Na3AuI2 (I4/mmm); r2SCAN+D3(BJ); lowest ω_opt(Γ) (< 0 if imaginary): 20.21 cm-1; one-third of the trace of the high-frequency dielectric tensor: 3.939; orientationally averaged refractive index in the long-wavelength limit: 1.985; ne − no: -0.030
HfO2 (Pca21), F on O's site next to Ti on Hf's site; r2SCAN; double donor level (+2/+1) above Ev: -0.14 eV; donor level (+1/0) above Ev: 2.95 eV; acceptor level (0/-1) above Ev: 4.08 eV